Calculated properties

According to DFT (r2SCAN), the Ba-Au-Zn compound Ba5Au2Zn (space group I4/mcm) has an electric field gradient asymmetry η at the zinc nucleus of 0.00.
At the DFT (r2SCAN) level, the Ba-Mg-Pt compound BaMg2Pt3 (space group P6/mmm) shows an electric field gradient asymmetry η at the barium nucleus of 0.00, a magnesium electric field gradient (V_zz) of -2.54 ×10²¹ V/m² and an electric field gradient asymmetry η at the magnesium nucleus of 0.00.